Simulation summary

r2SCAN run on rhombohedral Ir13Mn3 [R-3m] finished: conventional cell volume (hexagonal axes) = 674.4 Å³, number of atoms in the cell = 48
r2SCAN run on monoclinic ZnCuP2O7 [C2/c] finished: cell volume = 475.3 Å³, number of atoms in the cell = 44